Calculated properties

| Formula | Space group | Theory | Result |
|---|---|---|---|
| Ba2SeSI2 | C2 | BLYP+D3 | unit-cell volume (12 atoms) 459.1 Å³ |
| Ca3Hf3Sb2P4 | P-1 | HSE06 | unit-cell volume 278.4 Å³; number of formula units Z 1 |
| Al2Pd3 | I4/mmm | PET-OMat-S (machine-learned potential) | unit-cell volume (Z = 2) 146.8 Å³ |
| LaPd3 | P63/mmc | LDA | unit-cell volume (Z = 4) 279.3 Å³ |
| Cs2SnIBrCl2 | I4mm | r2SCAN+rVV10 | unit-cell volume (Z = 2) 563.5 Å³ |
| TiTaSi | P4/nmm | optB88-vdW | unit-cell volume (6 atoms) 100.2 Å³ |
| zeta-vanadium(V) oxide | - | r2SCAN+U | unit-cell volume (42 atoms) 523.7 Å³ |
| BaInAlTe4 | P4/nbm | r2SCAN+rVV10 | unit-cell volume (Z = 2) 519.1 Å³ |
| RbBrF2 | P6_3/mmc | PET-MAD-S 1.6 (machine-learned potential) | unit-cell volume (8 atoms) 216.0 Å³ |
| LiRhAs | P6_3/mmc | r2SCAN | unit-cell volume 84.66 Å³; number of atoms in the cell 6 |
| Ca6Mg5Ag | Cmmm | r2SCAN | unit-cell volume (24 atoms) 724.3 Å³ |
| palladium monogermanide | P2_13 | PBEsol | unit-cell volume (Z = 4) 123.2 Å³ |
| ordered In0.25Al0.75As | Pmn2_1 | r2SCAN | unit-cell volume 385.9 Å³; number of atoms in the cell 16 |
| BeZnS2 | Pmn2_1 | r2SCAN | unit-cell volume (8 atoms) 134.8 Å³; volume per atom 16.86 Å³ |
| WMnCoGa | I4/mmm | r2SCAN | unit-cell volume (Z = 4) 198.8 Å³ |
| K2HgCoF6 | C2/m | r2SCAN | unit-cell volume (20 atoms) 306.4 Å³ |